DFT results

Sr2LaBiO6 [R-3] / r2SCAN meta-GGA / S_vib at 50 K: 28 J/(mol K) / S_vib at 100 K: 86 J/(mol K) / S_vib at 200 K: 190 J/(mol K) / S_vib at 298 K: 269 J/(mol K) / S_vib at 600 K: 428 J/(mol K) / S_vib at 1000 K: 552 J/(mol K)